Computed values

tetragonal Au2 Tm1 (space group I4/mmm)
functional: r²SCAN
R(450 nm): 39 %
R(550 nm): 60 %
R(633 nm): 55 %
R(650 nm): 54 %

U2N3 (space group Ia-3)
functional: r²SCAN
R(450 nm): 33 %
R(550 nm): 28 %
R(633 nm): 25 %
R(650 nm): 23 %

NiRh2Zn (space group I-4m2)
functional: r²SCAN
R(450 nm): 69 %
R(550 nm): 71 %
R(633 nm): 67 %
R(650 nm): 67 %

hexagonal iridium monoboride (space group P63/mmc)
functional: r²SCAN
R(450 nm): 45 %
R(550 nm): 45 %
R(633 nm): 44 %
R(650 nm): 45 %

tetragonal As2 La2 O2 Pd1 Rh1 (space group P-4m2)
functional: r²SCAN
R(450 nm): 33 %
R(550 nm): 34 %
R(633 nm): 27 %
R(650 nm): 26 %

monoclinic Eu1 Ga1 (space group C2/m)
functional: r²SCAN
R(450 nm): 46 %
R(550 nm): 52 %
R(633 nm): 54 %
R(650 nm): 54 %

monoclinic Al3 Ca2 Ga1 Ir2 (space group Cm)
functional: r²SCAN
R(450 nm): 43 %
R(550 nm): 52 %
R(633 nm): 62 %
R(650 nm): 62 %

orthorhombic As1 Au3 Ba2 (space group Fmmm)
functional: r²SCAN
R(450 nm): 38 %
R(550 nm): 42 %
R(633 nm): 50 %
R(650 nm): 49 %

orthorhombic Ba1 Ca1 Si2 (space group Amm2)
functional: r²SCAN
R(450 nm): 41 %
R(550 nm): 40 %
R(633 nm): 38 %
R(650 nm): 37 %

orthorhombic Al1 Au5 Mg2 (space group Pbam)
functional: r²SCAN
R(450 nm): 73 %
R(550 nm): 78 %
R(633 nm): 80 %
R(650 nm): 80 %

orthorhombic As1 Y2 (space group Cmcm)
functional: r²SCAN+rVV10
R(450 nm): 30 %
R(550 nm): 39 %
R(633 nm): 42 %
R(650 nm): 43 %

tetragonal Ga4 La2 Ni3 Zn1 (space group P-4m2)
functional: r²SCAN
R(450 nm): 47 %
R(550 nm): 52 %
R(633 nm): 60 %
R(650 nm): 61 %

orthorhombic P4 Se1 Y5 (space group Immm)
functional: r²SCAN
R(450 nm): 34 %
R(550 nm): 32 %
R(633 nm): 31 %
R(650 nm): 31 %

orthorhombic Mo2 W1 (space group Cmcm)
functional: r²SCAN
R(450 nm): 59 %
R(550 nm): 57 %
R(633 nm): 58 %
R(650 nm): 58 %

TaRu2Zn (space group P4/mmm)
functional: r²SCAN
R(450 nm): 56 %
R(550 nm): 52 %
R(633 nm): 50 %
R(650 nm): 50 %

orthorhombic Ag1 Ga1 La4 O1 (space group Cmcm)
functional: r²SCAN
R(450 nm): 52 %
R(550 nm): 50 %
R(633 nm): 53 %
R(650 nm): 54 %

monoclinic As6 Ca3 Hf2 Y1 (space group C2/m)
functional: r²SCAN
R(450 nm): 30 %
R(550 nm): 41 %
R(633 nm): 40 %
R(650 nm): 40 %

tetragonal Co1 Fe4 Si1 (space group P4/mmm)
functional: r²SCAN
R(450 nm): 50 %
R(550 nm): 60 %
R(633 nm): 60 %
R(650 nm): 59 %

monoclinic C5 Hf6 (space group C2/m)
functional: r²SCAN
R(450 nm): 43 %
R(550 nm): 43 %
R(633 nm): 43 %
R(650 nm): 42 %

YSc2S4 (space group Cmcm)
functional: r²SCAN
R(450 nm): 20 %
R(550 nm): 16 %
R(633 nm): 11 %
R(650 nm): 11 %

BaPtSn (space group C2/m)
functional: r²SCAN
R(450 nm): 37 %
R(550 nm): 43 %
R(633 nm): 47 %
R(650 nm): 47 %

tetragonal Al6 Hf1 Nb1 (space group P4/mmm)
functional: r²SCAN
R(450 nm): 54 %
R(550 nm): 51 %
R(633 nm): 50 %
R(650 nm): 51 %

Sc2NiCu (space group P4/mmm)
functional: r²SCAN
R(450 nm): 34 %
R(550 nm): 33 %
R(633 nm): 37 %
R(650 nm): 39 %

CaGaAs (space group Pnma)
functional: r²SCAN
R(450 nm): 43 %
R(550 nm): 44 %
R(633 nm): 42 %
R(650 nm): 41 %